First-principles data

compound & space group & theory & Re ε$_{r}$ at 633 nm wavelength & Im(ε) at 633 nm \\
\hline
V4MoSn & P4/mmm & r2SCAN & 2.8 & 33 \\